[r²SCAN] LaIrC2 in Cc, monoclinic: energy above hull = 12 meV/atom, cohesive energy = 6.99 eV/atom, states at Fermi level = 0.15 per eV per atom, unenhanced Sommerfeld coefficient = 1.36 mJ/(mol K²), density = 9.68 g/cm³, formation energy with spin-orbit coupling = -0.412 eV/atom
[r²SCAN] Mg5Ga4Al in P4/mmm, tetragonal: energy above hull = 51 meV/atom, cohesive energy = 2.45 eV/atom, states at Fermi level = 0.34 per eV per atom, unenhanced Sommerfeld coefficient = 7.9 mJ/(mol K²), density = 3.84 g/cm³